First-principles data

CsNb(PO4)2 [C2/m] | r²SCAN | calculated band gap: 3.19 eV
LaAlNpO6 [P-31c] | r2SCAN+U | quadrupole coupling size (Al): 0.394 MHz | highest NQR line (Al): 0.118 MHz | field gradient Vzz (O): -2.45 ×10²¹ V/m² | field gradient's asymmetry (O): 0.70 | quadrupole coupling size (O): 1.52 MHz | highest NQR line (O): 0.421 MHz
fcc platinum(100) deposited on tetragonal barium titanate (100) | r2SCAN+rVV10 (remark: this method failed a lab check: work of separation) | work of separation: 2.09 J/m²
Cs2ScGaTe4 [C2] | PBEsol | energy of formation: -0.94 eV per atom
Ag3NbSe2S2 [Cmm2], S vacancy | HSE06 | transition level above valence band (0/-1): 2.16 eV | transition level below conduction band (0/-1): 0.13 eV
AgPu2F8 [C2/m] | r²SCAN | site moments (Pu): 3.99 μB
TlAlSb2 [I-42d] | HSE06+D3 | calculated band gap: 0.72 eV
amorphous hafnium barium oxynitride (Hf0.65Ba0.35O0.986N0.443) | r2SCAN+rVV10 (remark: a learned potential made the glass; this method failed its lab check; its conductivities tend to be low) | Allen-Feldman thermal conductivity at 300 K: 0.565 W/(m K) | thermal diffusivity at 300 K: 0.281 mm²/s
MgTiZn2 [Fm-3m] | r²SCAN | absorption of a small sphere in water (400 to 700 nm): 18 μm²/μm³ | absorption of a small sphere in water (700 to 1350 nm): 7.1 μm²/μm³
BaAg2ZnAl [Imm2] | r²SCAN | interband ε2 (3 eV): 4.9 | interband ε2 (5 eV): 4.8
Mg30NiVO32 [P4/mmm], 300 K | r2SCAN+U | cubic forces at classical thermal displacements percent of harmonic: 12 | four phonon percent of heat carrying phonons scattering: 3
a-Zr–Au–Ni–Si (65 at.% Zr, 13 at.% Au, 12 at.% Ni and 10 at.% Si) | r²SCAN (remark: a learned potential made the glass) | harmonic heat capacity (100 K): 0.180 J/(g K) | harmonic heat capacity (150 K): 0.218 J/(g K) | harmonic heat capacity (200 K): 0.235 J/(g K) | harmonic heat capacity (250 K): 0.245 J/(g K) | harmonic heat capacity (300 K): 0.250 J/(g K) | harmonic heat capacity (400 K): 0.256 J/(g K)
Sc2AuIn8 [P4/mmm] | r2SCAN+rVV10 | volume: 22.7 Å³ per atom
rhombohedral titanium(III) oxide (01-12) deposited on monoclinic tantalum pentoxide (100) | r2SCAN+rVV10 (remark: this method failed a lab check: work of separation) | work of separation: 2.75 J/m²
Mn(OH)Cl [Pnma], (100)-oriented surface, terminated by OHCl over Mn | r2SCAN+U+rVV10 | surface energy: 0.53 J/m²
HgZr4S8 [R-3m] | r2SCAN+rVV10 | mean Bader basin volume (Hg): 38.5 Å³ | mean Bader basin volume (Zr): 12.3 Å³ | mean Bader basin volume (S): 29.6 Å³
rock salt europium(II) selenide | vdW-DF3-opt2 | elastic constant C33: 135 GPa | elastic constant C44: 22.7 GPa | elastic constant C66: 22.7 GPa [observed: C44 = 22.8 GPa (cubic, 77 K)]
K2Pt [Fm-3m] | HSE06 | electronic permittivity: 4.49 | refractive index: 2.12 | birefringence: 0.000 | reflectance below the gap: 0.129 | electronic polarisability: 13.8 Å³ per formula unit
Tl2HfI4Br2 [C2/m] | r2SCAN+rVV10 | electron density of states mass: 1.6 m_e | effective density of conduction states at 300 K: 5e+19 per cm³ | distance to the next conduction band: 0.28 eV | hole mass: 0.98 m_e | hole density of states mass: 2.0 m_e | effective density of valence states at 300 K: 7e+19 per cm³
Na3B6O10Br [Pnma] | r²SCAN (remark: has imaginary modes; without LO-TO splitting) | top optical phonon: 1499 cm⁻¹
amorphous Si67La33 oxynitride with 39% N | r2SCAN+rVV10 (remark: a learned potential made the glass; this method failed its lab check; its conductivities tend to be low) | Allen-Feldman thermal conductivity (600 K): 0.860 W/(m K)
Zr4AsN2S [P-6m2] | r²SCAN | reflectance (450 nm): 55 % | reflectance (550 nm): 51 % | reflectance (633 nm): 57 % | reflectance (650 nm): 58 %
ScHfZr2As4 [P2/m] | r²SCAN | colour CIELAB (L*): 67 | colour CIELAB (a*): 0.00 | colour CIELAB (b*): -2 | colour CIELAB (C*): 2
Mg3CdO4 [Cmmm] | r²SCAN | energy above hull: 77 meV/atom | cohesive energy: 4.66 eV/atom | density: 5.00 g/cm³
BaSO4 [Pnma] | r²SCAN | static permittivity: 11.0 [observed: static permittivity = 12.25 (principal axis II)]
Ta7Mo2Ga3 [P4_2/mmc] | r²SCAN | density: 13.83 g/cm³ | energy above competing phases: 150 meV/atom | cohesive energy: 6.44 eV/atom | states at Fermi level: 1.28 per eV per atom
Ag2Li2TiS4 [I-42m] | PET-OMat-S (machine-learned potential) | elastic constant C44: 12.21 GPa | Poisson's ratio (Hill average): 0.325 | longitudinal speed of sound in a polycrystal: 4.110 km/s | transverse speed of sound in a polycrystal: 2.095 km/s | elastic Debye temperature: 251.8 K
Cs3KAu2Br2 [P4/mmm] | r2SCAN+rVV10 | volume: 35.8 Å³ per atom
CaGa4O7 [C2/c], +4.5% shear, axes [100] and [010] | MS-B86bl (remark: doubtful: the cell may not be fully relaxed) | calculated band gap: 3.09 eV
TbH3 [Fm-3m] | r²SCAN (remark: 4f moments left out) | net moment: 0.00 μB per atom
amorphous silicon calcium boron oxynitride (Si0.72Ca0.18B0.1O0.438N0.888) | r²SCAN (remark: a learned potential made the glass) | static dielectric constant: 8.904
Ag2WSe4 [I-42m] | r2SCAN+rVV10 and r2SCAN | electron Frohlich coupling: 0.260 | electron polaron binding: 6.9 meV | electron polaron mass: 1.4 m_e | mean longitudinal polar phonon: 27 meV